DFT results

r²SCAN+rVV10 predicts that UHf2S6 (C2/m) has a closest interlayer contact distance of 3.60 Å.